Calculated properties

Sc5Ir4Ga in P4/mmm by DFT (r2SCAN) => real part of the relative permittivity at 633 nm -7.7, imaginary part of the dielectric constant at a wavelength of 633 nm 16
AuMg₂Y in Cmcm by DFT (r2SCAN) => real part of the relative permittivity at 633 nm -13, imaginary part of the dielectric constant at a wavelength of 633 nm 20
Sc₂Y₂Ge₂C in I4/mmm by DFT (r2SCAN) => real part of the relative permittivity at 633 nm 9.1, imaginary part of the dielectric constant at a wavelength of 633 nm 19
ZnCuTa in I4mm by DFT (r2SCAN) => real part of the relative permittivity at 633 nm -1.9, imaginary part of the dielectric constant at a wavelength of 633 nm 11
Zn₉Ir₂Sr in I4₁/amd by DFT (r2SCAN) => real part of the relative permittivity at 633 nm -7.5, imaginary part of the dielectric constant at a wavelength of 633 nm 16
MgPrSi₂ in I4₁/amd by DFT (r2SCAN) => real part of the relative permittivity at 633 nm 4.2, imaginary part of the dielectric constant at a wavelength of 633 nm 22
Zn₂ZrGe in I4/mmm by DFT (r2SCAN) => real part of the relative permittivity at 633 nm 5.8, imaginary part of the dielectric constant at a wavelength of 633 nm 27
Nb5Si3B in P63/mcm by DFT (r2SCAN) => real part of the relative permittivity at 633 nm 0.80, imaginary part of the dielectric constant at a wavelength of 633 nm 22